With PBE, we obtain for monoclinic Cd$_{3}$ZnSeSTe$_{2}$ in Cm, No. 8 a cell volume of 479.2 Å³, a number of formula units Z of 2 and a volume per atom of 29.95 Å³.
Calculations on rhombohedral Lu$_{4}$PtAuAg$_{2}$ in R$\bar{3}$m, No. 166 with vdW-DF-cx yield a cell volume (hexagonal axes, 24 atoms) of 499.2 Å³.
With PET-OMat-S (machine-learned potential), we obtain for minrecordite CaZnC$_{2}$O$_{6}$ a cell volume (hexagonal axes) of 335.0 Å³, a number of atoms in the cell of 30 and a volume per atom of 11.17 Å³.
With GFN1-xTB (tight binding), we obtain for CSi4 in P1 a cell volume (10 atoms) of 169.7 Å³.
With HSE06+D3(BJ), we obtain for tetragonal Ta$_{2}$Se in P4/nmm, No. 129 a cell volume of 103.4 Å³ and a number of atoms in the cell of 6.
With rSCAN, we obtain for rhombohedral BeZn$_{3}$TeS$_{3}$ in R3m, No. 160 a cell volume (hexagonal axes) of 482.6 Å³ and a number of formula units Z of 3.
Calculations on ScNaInHg in P4/nmm with PBE yield a cell volume of 185.8 Å³ and a number of atoms in the cell of 8.
With PBE, we obtain for HfSnO4 in C2/m a cell volume (Z = 4) of 342.7 Å³.
Calculations on monoclinic La$_{4}$Bi$_{2}$AsTe in P2/m, No. 10 with r2SCAN+rVV10 yield a cell volume of 270.7 Å³ and a number of atoms in the cell of 8.
Calculations on orthorhombic Y$_{2}$Ir$_{2}$Ga in Immm, No. 71 with r2SCAN yield a cell volume (10 atoms) of 201.1 Å³.
Calculations on tetragonal ordered Ta$_{0.125}$Nb$_{0.875}$SiO$_{4}$ in I$\bar{4}$2m, No. 121 with r2SCAN yield a cell volume of 1024 Å³, a number of atoms in the cell of 96 and a volume per atom of 10.67 Å³.
Calculations on SiHBr3 in P63 with rVV10 yield a cell volume (Z = 2) of 283.7 Å³.
With PBE, we obtain for cubic GaTa$_{4}$Te$_{4}$S$_{4}$ in F$\bar{4}$3m, No. 216 a cell volume of 1315 Å³, a number of atoms in the cell of 52 and a volume per atom of 25.28 Å³.
Calculations on hexagonal LiSi$_{2}$N$_{3}$ in P6$_{1}$, No. 169 with r2SCAN yield a cell volume of 342.4 Å³ and a number of atoms in the cell of 36.
Calculations on monoclinic Cd$_{2}$ZnCuGe$_{2}$O$_{8}$ in Pm, No. 6 with MACE-MPA-0 (machine-learned potential) yield a cell volume of 161.7 Å³ and a number of formula units Z of 1.
With HSEsol, we obtain for HoIr2 in Fd-3m a cell volume (Z = 8) of 410.9 Å³ and a volume per atom of 17.12 Å³.
Calculations on VH2 in I4/mmm with r2SCAN yield a cell volume of 39.60 Å³ and a number of atoms in the cell of 6.
With r2SCAN, we obtain for tetragonal SrAuAl$_{2}$Si in I4mm, No. 107 a cell volume (Z = 2) of 203.0 Å³.
With TM, we obtain for trigonal BePb$_{2}$SSe$_{2}$ in P$\bar{3}$m1, No. 164 a cell volume (Z = 1) of 135.4 Å³.
With PET-OMAD-S (machine-learned potential), we obtain for monoclinic Bi$_{3}$V$_{3}$N$_{8}$ in Pm, No. 6 a cell volume of 226.6 Å³ and a number of formula units Z of 1.
Calculations on HfSnGeSiO8 in Imm2 with r2SCAN+D3(BJ)-ATM yield a cell volume of 249.5 Å³ and a number of formula units Z of 2.
Calculations on trigonal Zr$_{6}$CO$_{2}$ in P$\bar{3}$1m, No. 162 with r2SCAN yield a cell volume of 146.2 Å³, a number of atoms in the cell of 9 and a volume per atom of 16.25 Å³.
Calculations on tetragonal Cu$_{2}$TlS$_{2}$ in I4/mmm, No. 139 with SevenNet-0 (machine-learned potential) yield a cell volume of 193.7 Å³ and a number of atoms in the cell of 10.
Calculations on cubic AuInPb in F$\bar{4}$3m, No. 216 with r2SCAN yield a cell volume (12 atoms) of 314.3 Å³.